First-principles data

RuV₂C (space group R3̄m); DFT-r2SCAN; shear modulus: 126 GPa; Young's modulus: 328 GPa; Poisson ratio: 0.30; density: 7.90 g/cm³; hydrostatic bulk modulus: 273 GPa; universal anisotropy index: 1.4
MnBi₁₂O₂₀ (space group C2); r2SCAN+U and PBEsol+U; static dielectric constant: 42.6 [experiment: MnBi12O20 (I23): static permittivity 39.4 (ceramic, microwave frequency, slightly oxygen-deficient)]
HgPbBr₄ (space group C2/m); r2SCAN+rVV10; band centre from the valence band top (filled shells, Br 4p): -1.79 eV
Na2WO4 (space group Fd-3m); HSE06, corrected for spin-orbit coupling; calculated least direct gap: 6.70 eV
TiNb2C (space group Pmn21); PET-MAD-S 1.6 (machine-learned potential); transverse speed of sound in a polycrystal: 3.282 km/s; elastic Debye temperature: 444.8 K
Mg₅Y₆Ge (space group Cmmm); DFT-r2SCAN; electrons per atom (filled shells, Y 4d): 2.4; band centre from the Fermi level (filled shells, Y 4d): -1.26 eV; electrons per atom (filled shells, Ge 4s): 1.5; band centre from the Fermi level (filled shells, Ge 4s): -8.52 eV; electrons per atom (filled shells, Ge 4p): 3.3; band centre from the Fermi level (filled shells, Ge 4p): -2.33 eV
CsHIF₇ (space group P1̄); DFT-r2SCAN; mean on site force constant (Cs): 31 N/m; mean on site force constant (H): 169 N/m; mean on site force constant (I): 633 N/m; mean on site force constant (F): 136 N/m
NbRhP (space group Pnma); DFT-r2SCAN; volume: 14.2 Å³/atom
Pb₂SrTe₃ (space group P3̄m1); GLLB-SC; hole mass (harmonic mean over directions): 0.318 m_e
Ga2GeTe (space group I-42d), N on Te's site; r2SCAN+rVV10 with HSE06 band edges; transition level above valence band (0/-1): 0.01 eV; transition level below conduction band (0/-1): 1.12 eV
Ti3IrS8 (space group R-3m); r2SCAN+rVV10 (remark: metallic, and in good metals electrons carry most of the heat); bulk over shear modulus: 2.05; longitudinal sound speed: 3.90 km/s; transverse sound speed: 2.12 km/s; mean sound speed: 2.37 km/s; Debye temperature: 262 K; minimum lattice thermal conductivity: 0.63 W/(m K)
RhNaSi₂O₆ (space group C2/c); DFT-r2SCAN; distance to the next valence band: 0.00 eV
Fm-3m Pt(111) on C2/c PrNbO4(010); r2SCAN+rVV10 (remark: this method failed a lab check: work of separation); work of separation: 0.942 J/m²
AlAs(110) (F4̄3m)/MoSe₂(0001) (P6₃/mmc) interface; r2SCAN+rVV10 with HSE06 band edges; valence offset (film less substrate): -0.41 eV; conduction offset (film less substrate): 0.17 eV
ilmenite-type ZnGeO3 (space group R-3); DFT-r2SCAN; specific heat at 300 K: 0.502 J/(g K)
GaPdCaSr(110) slab (space group Amm2), 10.7 Å thick film; DFT-HSE06; density of states within about 0.2 eV of the Fermi level: 0.509 states/eV per atom
HfPbSe₃ (space group P1̄); DFT-PBEsol; volume: 26.9 Å³/atom
WY₃N₅ (space group C2/m); DFT-r2SCAN; density: 6.64 g/cm³; energy above competing phases: 186 meV/atom; cohesive energy: 6.28 eV/atom
Sn₂SeS₃ (space group Cm), free carriers (electrons); HSE06 + SOC; Seebeck coefficient at 300 K (doping 1e+18 per cm³): -537 μV/K; Seebeck coefficient at 300 K (doping 1e+19 per cm³): -341 μV/K; Seebeck coefficient at 300 K (doping 1e+20 per cm³): -162 μV/K; Seebeck coefficient at 300 K (doping 1e+21 per cm³): -44 μV/K
Te₃Se₄ (space group C2/m); HSE06 + SOC; undoped conductivity over relaxation time (third, 300 K): 44 ×10¹⁸ per Ω m s; undoped conductivity over relaxation time (third, 600 K): 43 ×10¹⁸ per Ω m s; undoped conductivity over relaxation time (third, 900 K): 41 ×10¹⁸ per Ω m s
Pt₅CoNb₂ (space group Amm2); DFT-r2SCAN; largest spin moment within a sphere: 1.90 μB
BiGaCa₂As (space group P2₁/m); r2SCAN+rVV10; field gradient Vzz (Ga): -4.98 ×10²¹ V/m²; field gradient's asymmetry (Ga): 0.22; quadrupole coupling size (Ga): 20.6 MHz; highest NQR line (Ga): 10.4 MHz; field gradient Vzz (Bi): -35.6 ×10²¹ V/m²; field gradient's asymmetry (Bi): 0.25
Zn₅HgMg₂Te₈ (space group P3m1); DFT-r2SCAN; formation energy: -0.62 eV/atom
BeHg₃STe₃ (space group R3m); DFT-r2SCAN; lowest optical phonon at the zone centre (negative if imaginary): 14.72 cm⁻¹